CaMnSi2O6 [C2/c], double counting: following, kelvin: 600 by PBEsol+DMFT at 600 K -> DMFT magnetic-ion character of the band-edge states (lesser of the two edge values, 0 if there is no gap or a broad band defines it) 0.0 %, mean long-time local moment on manganese in dynamical mean-field theory 4.9 μB
Cl6 Mn1 Ni1 Rb2 [P4/mmm, #123], double counting: following, kelvin: 600 by PBEsol+DMFT at 600 K -> DMFT magnetic-ion character of the band-edge states (lesser of the two edge values, 0 if there is no gap or a broad band defines it) 24 %
Be1 Co1 O4 Si1 [I212121, #24], double counting: following, kelvin: 600 by PBEsol+DMFT at 600 K -> DMFT magnetic-ion character of the band-edge states (lesser of the two edge values, 0 if there is no gap or a broad band defines it) 90 %, mean long-time local moment on cobalt in dynamical mean-field theory 2.9 μB
Ca3 Co2 Ni7 [R-3m, #166], double counting: fixed, kelvin: 600 by PBEsol+DMFT at 600 K with a fixed double counting -> DMFT magnetic-ion character of the band-edge states (lesser of the two edge values, 0 if there is no gap or a broad band defines it) 0.0 %
Mg3 Mn4 O8 [R-3m, #166], double counting: following, kelvin: 600 by PBEsol+DMFT at 600 K -> DMFT magnetic-ion character of the band-edge states (lesser of the two edge values, 0 if there is no gap or a broad band defines it) 26 %
O3-KCrS2, double counting: following, kelvin: 600 by PBEsol+DMFT at 600 K -> DMFT magnetic-ion character of the band-edge states (lesser of the two edge values, 0 if there is no gap or a broad band defines it) 60 %, mean long-time local moment on chromium in dynamical mean-field theory 3.1 μB
fct CoPt, double counting: fixed, kelvin: 600 by PBEsol+DMFT at 600 K with a fixed double counting -> DMFT magnetic-ion character of the band-edge states (lesser of the two edge values, 0 if there is no gap or a broad band defines it) 0.0 %, mean long-time local moment on cobalt in dynamical mean-field theory 1.4 μB
Cu2 Mg1 O4 [Fd-3m, #227], double counting: following, kelvin: 600 by PBEsol+DMFT at 600 K -> DMFT magnetic-ion character of the band-edge states (lesser of the two edge values, 0 if there is no gap or a broad band defines it) 38 %
Ta3Co2B3Te [C2/m], double counting: fixed, kelvin: 600 by PBEsol+DMFT at 600 K with a fixed double counting -> DMFT magnetic-ion character of the band-edge states (lesser of the two edge values, 0 if there is no gap or a broad band defines it) 0.0 %
Sr3SnRuO7 [I4mm], double counting: following, kelvin: 600 by PBEsol+DMFT at 600 K -> DMFT magnetic-ion character of the band-edge states (lesser of the two edge values, 0 if there is no gap or a broad band defines it) 0.0 %
As1 Mn2 Rh3 [P-3m1, #164], double counting: fixed, kelvin: 600 by PBEsol+DMFT at 600 K with a fixed double counting -> DMFT magnetic-ion character of the band-edge states (lesser of the two edge values, 0 if there is no gap or a broad band defines it) 0.0 %, mean long-time local moment on manganese in dynamical mean-field theory 3.9 μB
rutile MnF2, double counting: following, kelvin: 600 by PBEsol+DMFT at 600 K -> DMFT magnetic-ion character of the band-edge states (lesser of the two edge values, 0 if there is no gap or a broad band defines it) 0.0 %